Simulation summary

1. MnTiIrO$_{6}$ in Pmn2$_{1}$: r2SCAN+U cell volume V 186.1 Å³, number of formula units Z 2
2. Nb3C in P6322: r²SCAN unit cell volume 123.5 Å³, number of atoms in the cell 8
3. HfTaCN in Pmma: OFR2 unit cell volume 90.69 Å³, number of atoms in the cell 8
4. Sc$_{2}$VO$_{5}$ in P2$_{1}$/m: r2SCAN+U unit cell volume (Z = 2) 198.7 Å³
5. C14 YOs$_{2}$ in P6$_{3}$/mmc: GGA-PBEsol unit cell volume (12 atoms) 210.2 Å³
6. AlVN$_{2}$H in P$\bar{6}$m2: PET-OMat-S (machine-learned potential) volume of the unit cell (5 atoms) 44.96 Å³
7. Al$_{5}$As$_{2}$Sb$_{3}$ in R$\bar{3}$m: r2SCAN-L volume of the conventional unit cell (hexagonal axes) 639.4 Å³, number of formula units Z 3
8. BiP$_{6}$ in C2/m: PET-OMat-S (machine-learned potential) cell volume V (Z = 2) 279.2 Å³
9. NaAgBr$_{4}$ in P2$_{1}$/c: r2SCAN+rVV10 unit cell volume 336.6 Å³, number of atoms in the cell 12
10. Hf$_{4}$PtRh in P4/mmm: GGA-PBEsol conventional cell volume (6 atoms) 111.0 Å³
11. InGa2PSb2 in P3m1: r2SCAN+SOC unit-cell volume (6 atoms) 167.5 Å³
12. La$_{2}$Ti$_{2}$O$_{5}$Se$_{2}$ in I4/mmm: HSE conventional cell volume (22 atoms) 372.2 Å³
13. (C$_{4}$H$_{4}$N$_{2}$)(C$_{2}$I$_{2}$) in P$\bar{1}$: r2SCAN+rVV10 unit cell volume (Z = 1) 211.4 Å³
14. inverse perovskite Sc$_{3}$InN: r²SCAN conventional cell volume 88.91 Å³, number of formula units Z 1
15. NiIr$_{2}$ in C2/m: r²SCAN cell volume 158.3 Å³, number of atoms in the cell 12
16. corundum-type Ti$_{2}$O$_{3}$ in R$\bar{3}$c: CHGNet 0.3.0 (machine-learned potential) volume of the unit cell (hexagonal axes) 316.9 Å³, number of formula units Z 6